First-principles data

At the DFT-LDA level, Na₃Sr₃AsSb₂ in P6̄2m shows an electron band mass of 0.12 m_0.